compound & symmetry & functional & excess enthalpy over a mechanical mixture of R3m In$_{3}$GaSe$_{4}$ and R3m In$_{3}$GaTe$_{4}$ [meV atom⁻¹] \\
\hline
monoclinic In$_{3}$GaTeSe$_{3}$ & Pm, no. 6 & rev-vdW-DF2 & 16.89 \\